{"formula": "CrSb(PO4)2", "sg": "P2_1/m, No. 11", "xc": "r²SCAN+U", "shear modulus μ [GPa]": 36.3, "E [GPa]": 91.2, "Poisson's ratio": 0.25, "density [g/cm3]": 3.99, "bulk modulus under hydrostatic loading [GPa]": 59.1, "Ranganathan–Ostoja-Starzewski anisotropy index": 1.4}
{"formula": "intermetallic HfRhNiSn", "sg": "F-43m, No. 216", "xc": "LDA", "lowest ω_opt(Γ) (< 0 if imaginary) [cm⁻¹]": 72.29}
{"formula": "BaSnGeO5", "sg": "C2/c", "xc": "r2SCAN", "rate of change of the band gap with pressure [meV/GPa]": 75.1, "calculated dE_g/d ln V [eV]": -8.54, "calculated direct band gap deformation potential ∂E_g,dir/∂ln V [eV]": -8.09, "bulk modulus under hydrostatic loading [GPa]": 114}
{"formula": "wurtzite GaN", "sg": "P6_3mc, No. 186", "case": "lithium–manganese defect pair (Li_{Ga}–Mn_{Ga})", "xc": "HSE06", "(2-/3-) charge transition level above the VBM [eV]": 2.92, "(2-/3-) charge transition level below the CBM [eV]": 0.28}
{"formula": "CrSb(10-11) deposited on RbMnF3(100)", "xc": "r²SCAN+rVV10 with HSE06 band edges", "remark": "this method failed a lab check: a barrier's change between two metals on one substrate", "Φ_Bn [eV]": 2.99, "Φ_Bp [eV]": 2.50}
{"formula": "Ga2SeTe2", "sg": "Cm, No. 8", "xc": "PET-OMat-S (machine-learned potential)", "volume [Å³ per atom]": 31}
{"formula": "Ca15NiIr4O24", "sg": "P2", "xc": "r²SCAN+U", "bulk modulus divided by modulus of rigidity": 2.62, "P-wave velocity V_P [km/s]": 5.78, "speed of sound (transverse waves) [km/s]": 2.91, "Debye-averaged speed of sound [km/s]": 3.26, "Debye temperature T_D [K]": 418, "minimum phonon thermal conductivity [W/(m K)]": 1.2}
{"formula": "intermetallic TiNi5", "sg": "Cmmm, No. 65", "case": "-2% uniaxial deformation along [001]", "xc": "MEAM (force field)", "remark": "without LO-TO splitting", "highest phonon wavenumber at q = 0 (without LO–TO splitting) [cm⁻¹]": 351}
{"formula": "ordered CdS0.2Te0.8", "sg": "Imm2, No. 44", "xc": "HSE06", "remark": "doubtful: it includes the strain energy of another functional's geometry", "ΔH_f [eV/atom]": -0.6}
{"formula": "intermetallic Y5PtAu4", "sg": "P4/mmm, No. 123", "case": "(110) slab, film thickness 10.0 Å", "xc": "LDA", "vacuum work function [eV]": 2.9}
{"formula": "LiSn2Br6 (lithium tin bromide)", "sg": "Pnnm, No. 58", "xc": "r²SCAN+rVV10", "unscreened plasma frequency [eV]": 1.65, "Fermi velocity v_F (rms) [×10⁵ m/s]": 3.23, "ρ·λ [×10⁻¹⁶ Ω m²]": 60.6, "minimum plasma frequency [eV]": 0.57, "ħω_p (max) [eV]": 2.05, "resistivity scaling figure of merit ρλ for the best axis [×10⁻¹⁶ Ω m²]": 39.4}
{"formula": "Pb5Mg2Se2Te5", "sg": "R3m, No. 160", "case": "(0001) biaxial strain, ε = +1%", "xc": "SevenNet-0 (machine-learned potential)", "volume [Å³ per atom]": 31}
{"formula": "C9H13Cl2NO2", "sg": "P21", "xc": "r²SCAN+rVV10 shifted to the HSE06 gap", "direct optical absorption onset E_onset at 1 μm⁻¹ [eV]": 4.74, "calculated energy difference ΔE (absorption onset minus band gap) [eV]": 0.04, "direct optical absorption onset E_onset at 10 μm⁻¹ [eV]": 5.54, "optical absorption coefficient for vertical transitions at a wavelength of 589 nm [per μm]": 0.00, "ideal solar cell efficiency for a 0.5 μm thick absorber with direct absorption only [%]": 0.0}
{"formula": "Na2BO2(OH)", "sg": "Pnma, No. 62", "xc": "r2SCAN", "c_V(298 K) [J g⁻¹ K⁻¹]": 1.03}
{"formula": "Cd3Hg2Se4Te", "sg": "Imm2, No. 44", "xc": "TM", "volume [Å³ per atom]": 30}
{"formula": "TiNb2S6 (titanium niobium sulfide)", "sg": "C2/m, No. 12", "xc": "r²SCAN+rVV10", "Bader volume averaged over Ti sites [Å3]": 8.8, "Bader volume averaged over Nb sites [Å3]": 12.1, "Bader volume averaged over S sites [Å3]": 23.6}
{"formula": "wolframite-type FeVO4", "sg": "P2/c, No. 13", "xc": "r²SCAN+U", "shortest V–O distance [Å]": 1.74, "shortest Fe–O distance [Å]": 1.93}
{"formula": "ScAlN (Sc fraction 0.969)", "sg": "Fm-3m, No. 225", "case": "statistically disordered mixed crystal", "xc": "HSE06", "calculated band gap [eV]": 1.0}
{"formula": "intermetallic Sc2Pd4GaAl", "sg": "P-3m1, No. 164", "xc": "r2SCAN", "ΔH_f [eV/atom]": -0.9}
{"formula": "intermetallic Cu7Ag", "sg": "Pmmm, No. 47", "xc": "r2SCAN", "ΔH_f [eV/atom]": 0.1}
{"formula": "NdCr2Si2 (neodymium chromium silicide)", "sg": "I4/mmm, No. 139", "xc": "r2SCAN", "net magnetisation without the 4f contribution [μB per formula unit]": 0.00}
{"formula": "aravaipaite (Pb3AlF9·H2O)", "sg": "P-1, No. 2", "xc": "r2SCAN", "effective hole mass along a direction 23° from the a axis [m0]": 13, "effective mass of holes at an angle of 11° to [01−1] [m0]": 33}
{"formula": "monoclinic ZrO2", "case": "strontium–yttrium defect pair (Sr_{Zr}–Y_{Zr})", "xc": "HSE06", "remark": "the host may rearrange around Sr_Zr–Y_Zr(-1); the host may rearrange around Sr_Zr(0)", "pair binding energy (positive if bound) for Sr_{Zr}^0 + Y_{Zr}^1- -> (Sr_{Zr}–Y_{Zr})^1- [eV]": 0.46}
{"formula": "NiAs-type VTe", "sg": "P63/mmc", "xc": "r²SCAN+rVV10", "net magnetic moment μ [μB/atom]": 0.0}